First-principles data

trigonal PbGeTeO<sub>6</sub> (P312) by DFT-r2SCAN → volume of the conventional unit cell (Z = 1) 123.6 Å³, volume per atom 13.73 Å³
orthorhombic Cr<sub>2</sub>NiB<sub>2</sub> (Immm) by DFT-PBEsol → unit cell volume (10 atoms) 86.00 Å³
tetragonal calcium titanium trioxide (I4/mcm) by rigid-ion Morse (force field) → volume of the unit cell 225.7 Å³, number of formula units Z 4
AlVO4-type aluminium orthophosphate by DFT-r2SCAN → cell volume 367.6 Å³, number of atoms in the cell 36
tetragonal Ba<sub>2</sub>Ca<sub>2</sub>SbTe<sub>2</sub>Cl (I4/mmm) by DFT-r2SCAN → unit cell volume (16 atoms) 606.4 Å³
tetragonal K<sub>2</sub>Ca<sub>2</sub>SbBi (P4mm) by DFT-r2SCAN → cell volume (6 atoms) 240.2 Å³, volume per atom 40.04 Å³
Ti7AlN2 (Fm-3m) by AM05 → unit-cell volume 554.0 Å³, number of formula units Z 4
monoclinic LuCoC (P2<sub>1</sub>/c) by DFT-PBEsol → unit cell volume (Z = 4) 153.5 Å³
delafossite LaCuO<sub>2</sub> (R-3m) by DFT-PBE → conventional cell volume (hexagonal axes) 221.6 Å³, number of formula units Z 3
(H3O)Na2(HF)2(HF2)F2 (C2/m) by r2SCAN+rVV10 → volume of the conventional unit cell (Z = 4) 611.4 Å³, volume per atom 10.19 Å³
trigonal BiTaS<sub>2</sub>Se<sub>2</sub> (P3m1) by PBE+D3(BJ) → conventional cell volume (6 atoms) 134.2 Å³
rhombohedral ScTiNi<sub>2</sub>Sn<sub>2</sub> (R3m) by DFT-r2SCAN → unit cell volume (hexagonal axes, Z = 3) 327.1 Å³
cubic MgPtCuGa (F-43m) by DFT-PBEsol → conventional cell volume (Z = 4) 229.8 Å³
rhombohedral Ba<sub>4</sub>MgS<sub>5</sub> (R-3m) by DFT-r2SCAN → unit cell volume (hexagonal axes, Z = 3) 890.5 Å³, volume per atom 29.68 Å³
tetragonal ordered ZnS<sub>0.4</sub>Se<sub>0.6</sub> (I-4m2) by Stillinger-Weber (force field) → unit cell volume (20 atoms) 434.5 Å³
tetragonal cadmium diarsenide (CdAs<sub>2</sub>) (I4<sub>1</sub>22) by DFT-HSE06 → cell volume V 306.0 Å³, number of formula units Z 4, volume per atom 25.50 Å³